First-principles data

KLiPuBr6 (P-31c)
functional: r2SCAN+U
magnetic moment: 0.44 μB per atom

MgNi2Sb (Fm-3m)
functional: r2SCAN+rVV10
magnetic moment: 0.00 μB per atom

CaLa2IrO6 (P2/c)
functional: r²SCAN
magnetic moment: 0.00 μB per atom

CuAlTe2 (I-42d)
functional: r²SCAN
magnetic moment: 0.00 μB per atom

CsLiMoBr6 (C2)
functional: r2SCAN+U+rVV10
magnetic moment: 0.22 μB per atom

Li2ZnF4 (C2/m)
functional: r²SCAN
magnetic moment: 0.00 μB per atom

Ta2WVSe8 (P3m1)
functional: rev-vdW-DF2
remark: doubtful
magnetic moment: 0.07 μB per atom

MnSb2SiO6 (P-1)
functional: r2SCAN+U
magnetic moment: 0.00 μB per atom

Zn3Al2S6 (R3)
functional: r2SCAN+rVV10
magnetic moment: 0.00 μB per atom

YCoSb2 (P4/nmm)
functional: r²SCAN
magnetic moment: 0.00 μB per atom

LaNiO3 (R-3c)
functional: r²SCAN
magnetic moment: 0.20 μB per atom

Ba2CrNbO6 (Fm-3m)
functional: PBEsol+SOC
remark: not the ground state
magnetic moment: 0.30 μB per atom

Heusler Pd2TiSn (Fm-3m)
functional: HSEsol
magnetic moment: 0.00 μB per atom

MgFe2F6 (Pnnm)
functional: r2SCAN+U
magnetic moment: 0.00 μB per atom

Mg3WO6 (P21/c)
functional: r²SCAN
magnetic moment: 0.00 μB per atom

ZnZrO3 (Pca21)
functional: r²SCAN
magnetic moment: 0.00 μB per atom